First-principles data

| crystal | symmetry | system | theory | remark | result |
|---|---|---|---|---|---|
| La2 Na1 O6 Ta1 | R3 | - | MACE-MPA-0+D3(BJ) (machine-learned potential) | - | GH 45.28 GPa; aggregate Young's modulus Y (VRH) 111.9 GPa; C11 175.6 GPa; C12 78.34 GPa; C13 29.73 GPa; C33 79.23 GPa |
| Ca2SnSiTe6 | P-1 | - | r2SCAN | - | atomic volume 35 Å^3/atom |
| thulium pentaphosphide (TmP₅) | P2₁/m | - | r2SCAN | 4f levels left out | energy above the convex hull 0.0 meV atom⁻¹; mass per unit volume 4.51 g/cm³ |
| B2 Co2 Ho1 | I4/mmm | - | r2SCAN | - | atomic volume 12 Å^3/atom |
| ordered Mg₀.₂₅Cd₀.₅Zn₀.₂₅O | Pmm2 | - | r2SCAN+D4 | - | calculated lowest direct band-gap energy E_dir 0.967 eV |
| Ag2HgGeTe2Se2 | C2 | - | MACE-MPA-0 (machine-learned potential) | - | Debye characteristic temperature from elastic data 144.1 K |
| In1 La3 Rh1 | C2/m | - | r2SCAN | - | 5s-projected electron count per In site in the occupied bands 1.2; occupied In 5s band centre relative to EF -5.32 eV; 5p-projected electron count per In site in the occupied bands 2.1; occupied In 5p band centre relative to EF -1.31 eV |
| CsCl-type magnesium oxide | - | at 16 GPa | TPSS | - | electron effective mass m* 0.31 mₑ |
| sphalerite zinc telluride | - | vacancy-nitrogen pair (V_{Zn}–N_{Te}) | HSE06 | N_Te–v_Zn(+1) can rearrange into a lower defect; the host may rearrange around N_Te–v_Zn(+1); N_Te–v_Zn can rearrange into a lower defect | net spin magnetic moment ms at defect charge +1 0 μB |
| rhodium(III) iodide (RhI₃) | C2/m | - | r2SCAN+rVV10 | - | effective electron mass at 12° to the [101] direction 0.85 mₑ; b-axis electron effective mass 2.8 mₑ; effective electron mass at 12° to the [101̄] direction 2.8 mₑ |
| Ga5 La3 O14 Ta1 | P321 | - | r2SCAN | - | absorption cross section per particle volume (C_abs/V) for a small sphere immersed in water, 400 to 700 nm 1.8 μm²/μm³; absorption cross section per particle volume (C_abs/V) for a small sphere immersed in water, 700 to 1350 nm 6.9 μm²/μm³ |
| Ag2 Si1 Te4 Zn1 | I4̄2m | at 300 K | r2SCAN+rVV10 | - | lattice contribution to the thermal conductivity 1.2 W m⁻¹ K⁻¹; isotope-pure lattice thermal conductivity (LTC) 1.2 W m⁻¹ K⁻¹; polycrystalline lattice thermal conductivity (100 nm grain size) 0.92 W m⁻¹ K⁻¹; phonon thermal diffusivity Dph 0.90 mm²/s; isochoric volumetric heat capacity 1.35 MJ/(m³ K); heat-capacity-weighted anharmonic linewidth-to-frequency ratio in percent 4.1 |
| C₁₆H₂₀O₃ | P1̄ | - | r2SCAN+rVV10 | - | electron effective mass m* 6.50 mₑ |
| Bi5 Pt3 Sn1 | P2/m | - | r2SCAN+rVV10 | - | density of states at the Fermi level with spin-orbit coupling 0.29 per eV per atom |
| Bi1 In2 Pt3 | Cmcm | - | r2SCAN+rVV10 | - | enthalpy of formation -0.5 eV/atom |
| Cr1 O4 Pa1 | Pbcn | - | r2SCAN+U shifted to the HSE06 gap | - | direct absorption onset at α = 1 μm⁻¹ 4.29 eV; calculated absorption onset relative to the band gap 0.08 eV; direct absorption onset at α = 10 μm⁻¹ 4.65 eV; absorption coefficient at 589 nm from direct transitions 0.00 per μm; ideal solar cell efficiency for a 0.5 μm thick absorber with direct absorption only 0.0 % |